First-principles data

- Ga3P2As [P-4m2, #115]: r2SCAN meta-GGA density 4.550 g/cm3, average distance from each atom to its closest neighbor 2.382 Å, a-axis length 3.905 Å, c-axis lattice parameter 16.56 Å, average nearest-neighbor distance at the 4-coordinate Ga site 2.391 Å
- BaIn2Ge2 [P-3m1, #164]: r2SCAN meta-GGA density 5.97 g/cm3, ΔE vs. competing phases 0 meV/atom, cohesive energy per atom 3.36 eV atom⁻¹, density of states at the Fermi level 0.07 per eV per atom
- FePdSb4 [P21/c, #14]: r2SCAN+rVV10 density 8.02 g/cm3, ΔE vs. competing phases 91 meV/atom, cohesive energy per atom 3.52 eV atom⁻¹, density of states at the Fermi level 0.34 per eV per atom
- SrGaO [C2/m, #12]: r2SCAN meta-GGA density 5.07 g/cm3, ΔE vs. competing phases 88 meV/atom, cohesive energy per atom 4.41 eV atom⁻¹, density of states at the Fermi level 0.10 per eV per atom
- Sr2Cu2GaGe3 [Amm2, #38]: r2SCAN meta-GGA density 5.902 g/cm3, average distance from each atom to its closest neighbor 2.681 Å, a-axis length 4.218 Å, b-axis lattice constant 4.410 Å, c-axis lattice parameter 17.84 Å, average nearest-neighbor distance at the 3-coordinate Ga site 2.494 Å
- Ti10Ge3As3 [P-62m]: r2SCAN meta-GGA density 6.01 g/cm3, ΔE vs. competing phases 14 meV/atom, cohesive energy per atom 5.06 eV atom⁻¹, density of states at the Fermi level 0.68 per eV per atom
- Sc2Cu2S5 [P42/m]: DFT (PBEsol) density 3.912 g/cm3, average distance from each atom to its closest neighbor 2.366 Å, a-axis length 7.177 Å, c-axis lattice parameter 6.218 Å, average nearest-neighbor distance at the 8-coordinate Sc site 2.741 Å
- K4CdP2 [R-3m, #166]: r2SCAN meta-GGA density 2.17 g/cm3, ΔE vs. competing phases -68 meV/atom, cohesive energy per atom 2.08 eV atom⁻¹
- CeNi16Si7O32 [P-43m, #215]: r2SCAN+U density 5.47 g/cm3, ΔE vs. competing phases 28 meV/atom
- Ca2Ir3Pb [R-3m]: r2SCAN meta-GGA density 12.07 g/cm3, average distance from each atom to its closest neighbor 2.894 Å, a-axis length 5.560 Å, c-axis lattice parameter 13.32 Å, average nearest-neighbor distance at the 6-coordinate Pb site 2.739 Å
- TiNb2C [C2/m, #12]: r2SCAN meta-GGA density 6.71 g/cm3, ΔE vs. competing phases 174 meV/atom, cohesive energy per atom 6.64 eV atom⁻¹, density of states at the Fermi level 0.61 per eV per atom
- Li4Ge5O12 [P-1, #2]: r2SCAN meta-GGA density 4.66 g/cm3, ΔE vs. competing phases 1 meV/atom, cohesive energy per atom 4.84 eV atom⁻¹
- CaMgPtGe2 [I-4m2]: r2SCAN meta-GGA density 6.971 g/cm3, average distance from each atom to its closest neighbor 2.655 Å, a-axis length 4.163 Å, c-axis lattice parameter 11.12 Å, average nearest-neighbor distance at the 16-coordinate Ca site 3.331 Å
- a-Si0.61Ti0.25Al0.08Zr0.06O1.96: r2SCAN+rVV10 (remark: a learned potential made the glass) density 2.823 g/cm3, elastic modulus 74.724 GPa, mean coordination of the cations 4.310, bond length averaged over all bonds 1.727 Å, formation energy per atom (E_form) -3.080 eV atom⁻¹
- amorphous Si94Ca6 oxynitride with 80% N: r2SCAN+rVV10 (remark: a learned potential made the glass) density 2.969 g/cm3, elastic modulus 214.727 GPa, mean coordination of the cations 4.167, bond length averaged over all bonds 1.795 Å, formation energy per atom (E_form) -1.428 eV atom⁻¹
- manganese monouranate [Imma, #74]: r2SCAN+U density 7.59 g/cm3, ΔE vs. competing phases -19 meV/atom; vs experimental value: density = 7.57 g/cm³ (X-ray density)
- aluminium arsenate [F-43m, #216]: HSE06 hybrid DFT density 2.306 g/cm3, average distance from each atom to its closest neighbor 1.670 Å, a-axis length 7.818 Å, average nearest-neighbor distance at the 4-coordinate As site 1.658 Å; vs experimental value: AlAsO4 (alarsite, P3121): density = 3.32 g/cm³
- monoclinic bismuth chromite: r2SCAN meta-GGA density 8.66 g/cm3, ΔE vs. competing phases 23 meV/atom, cohesive energy per atom 4.69 eV atom⁻¹; vs experimental value: density = 8.715 g/cm³ (perovskite, from unit-cell volume)
- amorphous Hf60Zr40 oxide: r2SCAN+rVV10 (remark: a learned potential made the glass) density 7.934 g/cm3, elastic modulus 153.623 GPa, mean coordination of the cations 6.515, bond length averaged over all bonds 2.119 Å, formation energy per atom (E_form) -3.702 eV atom⁻¹
- a-Ge–Se–S (50 at.% Ge, 25 at.% Se and 25 at.% S): r2SCAN+rVV10 (remark: a learned potential made the glass) density 4.23 g/cm3
- Cd2In4Bi [P-1]: r2SCAN meta-GGA density 7.85 g/cm3, cohesive energy per atom 1.97 eV atom⁻¹, density of states at the Fermi level 0.387 per eV per atom
- NaIn4SnSb3 [P-43m, #215]: r2SCAN+rVV10 density 5.47 g/cm3, ΔE vs. competing phases 36 meV/atom, cohesive energy per atom 2.80 eV atom⁻¹, density of states at the Fermi level 0.00 per eV per atom
- BaLa2O2 [I4/mmm, #139], nonmagnetic calculation: r2SCAN meta-GGA density 4.27 g/cm3, cohesive energy per atom 5.52 eV atom⁻¹, density of states at the Fermi level 0.817 per eV per atom
- CuV2O5 [P-1]: r2SCAN meta-GGA density 4.42 g/cm3, ΔE vs. competing phases -5 meV/atom, cohesive energy per atom 5.62 eV atom⁻¹